DFT results

[PET-OMat-S (machine-learned potential)] Ba₂MgTe₃ (P6̄): lowest zone-centre optic mode frequency (negative when imaginary) = -30.66 1/cm
[r2SCAN] B2 MnHg: calculated density = 11.62 g/cm³, E_compound − E_competing phases = 41 meV atom⁻¹, E_coh = 1.80 eV atom⁻¹, D(EF) = 0.46 per eV per atom
[LDA] Li2PtAl (F-43m): density of states within about 0.2 eV of the Fermi energy = 0.333 states/eV per atom, ⟨vF⟩ = 8.746 10⁵ m/s
[HSE06] HCl (Cmc2₁): calculated band-gap energy = 7.27 eV
[r2SCAN] NaCdAs (Pnma): calculated density = 5.14 g/cm³, E_compound − E_competing phases = -99 meV atom⁻¹, E_coh = 2.18 eV atom⁻¹
[r2SCAN+rVV10] Cs₂MgSiCl₆ (Fm3̄m): volume per atom = 26.8 Å³/atom
[r2SCAN+rVV10] CuPtTe₂Cl (P3m1): calculated monolayer Eg,dir − Eg = 0.36 eV, depth of the highest occupied state below the vacuum level in an isolated layer = 5.21 eV, work function difference ΔΦ between the two faces of a free-standing layer = 1.04 eV, calculated band gap shift of the free-standing single layer relative to the bulk = 0.06 eV, total magnetic moment per area of an isolated single layer = 0 μB per nm²
[PET-OMat-S (machine-learned potential)] In2Cu (Fm-3m): heat of formation = -0.02 eV atom⁻¹